First-principles data

W2HfN3 in P21/m, monoclinic / PBEsol / cell volume: 125.1 Å³ / number of atoms in the cell: 12
ScPSe4 in P21, monoclinic / HSE06 / cell volume (12 atoms): 345.0 Å³
Cu2Si in Fm-3m, cubic / SCAN / cell volume (Z = 4): 162.7 Å³
B2 YZn in Pm-3m / PBEsol / cell volume: 43.64 Å³ / number of atoms in the cell: 2 / volume per atom: 21.82 Å³
TaGdP2Cl2 in R-3m, rhombohedral / PET-OMat-S (machine-learned potential) / cell volume (hexagonal axes): 399.0 Å³ / number of formula units Z: 3
BiCoSe in Pmn21, orthorhombic / LDA / cell volume (Z = 2): 113.9 Å³ / volume per atom: 18.98 Å³
cubic PbBaO3 in Pm-3m, cubic / HSE06 / cell volume: 77.94 Å³ / number of formula units Z: 1
TiZrSr2O6 in P4/mmm, tetragonal / PBEsol / cell volume: 130.3 Å³ / number of formula units Z: 1
WHfO4 in P4/mmm, tetragonal / PET-OMat-S (machine-learned potential) / cell volume: 65.02 Å³ / number of formula units Z: 1
PbTl2CaBr6 in R3, rhombohedral / HSE06 / cell volume (hexagonal axes, 30 atoms): 1135 Å³ / volume per atom: 37.85 Å³
ZnPb3Se3Te in R3m, rhombohedral / r²SCAN+rVV10 / cell volume (hexagonal axes, 24 atoms): 660.1 Å³ / volume per atom: 27.50 Å³
SrNaSb in P-62m, hexagonal / r2SCAN / cell volume: 287.5 Å³ / number of atoms in the cell: 9
Na2Co2O3F2 in C2 / PBE+U / cell volume (Z = 4): 532.4 Å³
MnCr3Ga2 in Amm2 / PBEsol / cell volume (12 atoms): 142.4 Å³
Nb3Ca2SrO9 in P-3m1, trigonal / PBEsol / cell volume: 191.2 Å³ / number of atoms in the cell: 15
ZnMgO2 in I-42d, tetragonal / PW91 / cell volume: 194.9 Å³ / number of formula units Z: 4 / volume per atom: 12.18 Å³